At the DFT (r2SCAN) level, Fr₂AgCuF₆ (francium silver copper fluoride) in I4/mmm, no. 139 shows a mean atoms-in-molecules (AIM) basin volume for Fr of 32.7 Å³, a mean atoms-in-molecules (AIM) basin volume for Ag of 18.2 Å³, a mean atoms-in-molecules (AIM) basin volume for Cu of 7.5 Å³ and a mean atoms-in-molecules (AIM) basin volume for F of 13.2 Å³.
According to DFT (r2SCAN), VAl in P21/m has a mean atoms-in-molecules (AIM) basin volume for V of 13.9 Å³ and a mean atoms-in-molecules (AIM) basin volume for Al of 15.4 Å³.
According to r2SCAN+rVV10, Ba₄AgTe₃ (barium silver telluride) in Pmmm, no. 47 has a mean atoms-in-molecules (AIM) basin volume for Ag of 49.0 Å³, a mean atoms-in-molecules (AIM) basin volume for Ba of 30.7 Å³ and a mean atoms-in-molecules (AIM) basin volume for Te of 55.8 Å³.
At the r2SCAN+rVV10 level, C₂₄H₂₂K₂O₁₂P₄ in P1̄, no. 2 shows a mean atoms-in-molecules (AIM) basin volume for K of 19.6 Å³, a mean atoms-in-molecules (AIM) basin volume for H of 4.8 Å³, a mean atoms-in-molecules (AIM) basin volume for C of 11.5 Å³, a mean atoms-in-molecules (AIM) basin volume for P of 3.5 Å³ and a mean atoms-in-molecules (AIM) basin volume for O of 17.8 Å³.
At the DFT (r2SCAN) level, the Ba-Ag-Sn compound Ba₄Ag₃Sn in Pmm2, no. 25 shows a mean atoms-in-molecules (AIM) basin volume for Ba of 34.1 Å³, a mean atoms-in-molecules (AIM) basin volume for Ag of 39.2 Å³ and a mean atoms-in-molecules (AIM) basin volume for Sn of 45.8 Å³.
At the DFT (r2SCAN) level, the Mg-Ir compound MgIr₇ in Fm3̄m, no. 225 shows a mean atoms-in-molecules (AIM) basin volume for Mg of 4.5 Å³ and a mean atoms-in-molecules (AIM) basin volume for Ir of 15.6 Å³.
According to DFT (r2SCAN), the Sc-Zr-In compound ScZr₂In in I4/mmm, no. 139 has a mean atoms-in-molecules (AIM) basin volume for Sc of 13.7 Å³, a mean atoms-in-molecules (AIM) basin volume for Zr of 22.5 Å³ and a mean atoms-in-molecules (AIM) basin volume for In of 31.3 Å³.
At the DFT (r2SCAN) level, Sc₂ZrO (scandium zirconium oxide) in Cmmm, no. 65 shows a mean atoms-in-molecules (AIM) basin volume for Sc of 15.7 Å³, a mean atoms-in-molecules (AIM) basin volume for Zr of 28.6 Å³ and a mean atoms-in-molecules (AIM) basin volume for O of 11.4 Å³.
According to r2SCAN+U, Y₂CoGeO₆ in P2₁/c, no. 14 has a mean atoms-in-molecules (AIM) basin volume for Y of 11.9 Å³, a mean atoms-in-molecules (AIM) basin volume for Co of 8.8 Å³, a mean atoms-in-molecules (AIM) basin volume for Ge of 6.0 Å³ and a mean atoms-in-molecules (AIM) basin volume for O of 12.0 Å³.
At the DFT (r2SCAN) level, NbMnRhGa in F-43m shows a mean atoms-in-molecules (AIM) basin volume for Nb of 14.1 Å³, a mean atoms-in-molecules (AIM) basin volume for Mn of 12.4 Å³, a mean atoms-in-molecules (AIM) basin volume for Rh of 18.5 Å³ and a mean atoms-in-molecules (AIM) basin volume for Ga of 14.2 Å³.
According to DFT (r2SCAN), CoNiCuGe (cobalt nickel copper germanide) in F4̄3m, no. 216 has a mean atoms-in-molecules (AIM) basin volume for Co of 10.8 Å³, a mean atoms-in-molecules (AIM) basin volume for Ni of 11.1 Å³, a mean atoms-in-molecules (AIM) basin volume for Cu of 10.6 Å³ and a mean atoms-in-molecules (AIM) basin volume for Ge of 13.2 Å³.
At the DFT (r2SCAN) level, V₄SnGeN₂ in P6̄m2, no. 187 shows a mean atoms-in-molecules (AIM) basin volume for V of 9.7 Å³, a mean atoms-in-molecules (AIM) basin volume for Sn of 23.0 Å³, a mean atoms-in-molecules (AIM) basin volume for Ge of 19.9 Å³ and a mean atoms-in-molecules (AIM) basin volume for N of 10.5 Å³.
At the r2SCAN+rVV10 level, the Sr-Pd-Au-Bi compound Sr₂Pd₄AuBi₃ in P4̄m2, no. 115 shows a mean atoms-in-molecules (AIM) basin volume for Sr of 20.1 Å³, a mean atoms-in-molecules (AIM) basin volume for Pd of 22.8 Å³, a mean atoms-in-molecules (AIM) basin volume for Au of 25.3 Å³ and a mean atoms-in-molecules (AIM) basin volume for Bi of 27.9 Å³.
At the r2SCAN+rVV10 level, C₇H₆INO₄S in P2₁/c, no. 14 shows a mean atoms-in-molecules (AIM) basin volume for C of 10.2 Å³, a mean atoms-in-molecules (AIM) basin volume for H of 4.7 Å³, a mean atoms-in-molecules (AIM) basin volume for O of 18.1 Å³, a mean atoms-in-molecules (AIM) basin volume for N of 13.2 Å³, a mean atoms-in-molecules (AIM) basin volume for S of 5.9 Å³ and a mean atoms-in-molecules (AIM) basin volume for I of 40.5 Å³.
At the DFT (r2SCAN) level, HfTi2AgN in P4/mmm shows a mean atoms-in-molecules (AIM) basin volume for Hf of 14.4 Å³, a mean atoms-in-molecules (AIM) basin volume for Ti of 11.5 Å³, a mean atoms-in-molecules (AIM) basin volume for Ag of 26.3 Å³ and a mean atoms-in-molecules (AIM) basin volume for N of 11.9 Å³.
According to DFT (r2SCAN), YZr3 in Cmcm has a mean atoms-in-molecules (AIM) basin volume for Y of 19.1 Å³ and a mean atoms-in-molecules (AIM) basin volume for Zr of 27.4 Å³.